First-principles data

formula, space group, theory, remark, result
Co2HfIn2Ir2Zr, "P-4m2, #115", DFT (PBEsol), -, unit-cell volume 127.8 Å³; number of formula units Z 1
GaLa3, "Pm-3m, #221", DFT (PBEsol), -, unit-cell volume 113.0 Å³; number of atoms in the cell 4
NaCl-type InSb, -, DFT (PBEsol), -, unit-cell volume 220.0 Å³; number of atoms in the cell 8
Br4CuIMg2, "P2_1/m, #11", r²SCAN+rVV10, -, unit-cell volume 427.4 Å³; number of atoms in the cell 16
Al3Ca2Ga5, "P2, #3", optPBE-vdW, -, unit-cell volume 210.4 Å³; number of formula units Z 1
Ta4CoIr3Ge4, R3m, DFT (PBEsol), -, unit-cell volume (hexagonal axes) 641.8 Å³; number of formula units Z 3; volume per atom 17.83 Å³
Fe2PuSi2, "C2/m, #12", r2SCAN meta-GGA, -, unit-cell volume 157.7 Å³; number of formula units Z 2; volume per atom 15.77 Å³
InSe, "C2/m, #12", optB88-vdW, doubtful: it relaxed to a cell whose proportions differ from the given one's by over 8%, unit-cell volume (Z = 4) 219.7 Å³
CsCuO, "Cmcm, #63", AM05, -, unit-cell volume (Z = 4) 301.2 Å³
Au4P2Sr, "R-3m, #166", DFT (PBE), -, unit-cell volume (hexagonal axes) 428.3 Å³; number of formula units Z 3; volume per atom 20.40 Å³
AuBa3Cu2Mg3, "P-6, #174", PET-OMAD-S (machine-learned potential), -, unit-cell volume (9 atoms) 248.1 Å³
InRh2Th2, "P4/mbm, #127", DFT (PBE), -, unit-cell volume 230.9 Å³; number of atoms in the cell 10; volume per atom 23.09 Å³